Calculated properties

r2SCAN+rVV10 gives ZnCO$_{3}$·5H$_{2}$O (No. 2) a conventional cell volume of 304.8 Å³ and a number of atoms in the cell of 40.

DFT (r2SCAN) predicts that Zn3SSeTe (Imm2) has a conventional cell volume (12 atoms) of 281.3 Å³.

DFT-LDA predicts that 9R-BaRuO$_{3}$ (No. 166) has a conventional cell volume (hexagonal axes) of 586.1 Å³ and a number of formula units Z of 9.

DFT (r2SCAN) predicts that ScHfTe$_{3}$ (No. 44) has a conventional cell volume of 289.8 Å³ and a number of formula units Z of 2.

MACE-MPA-0 (machine-learned potential) gives UCoAs$_{2}$ (No. 129) a conventional cell volume (8 atoms) of 142.8 Å³.

DFT-LDA predicts that Pb$_{2}$GeSn (No. 25) has a conventional cell volume of 257.2 Å³ and a number of formula units Z of 2.

DFT (PBE) gives Ta$_{3}$NbS$_{10}$ (No. 99) a conventional cell volume (14 atoms) of 482.4 Å³ and a volume per atom of 34.46 Å³.

DFT (PBEsol) predicts that LaNbO4 (I41/a) has a conventional cell volume (24 atoms) of 331.6 Å³.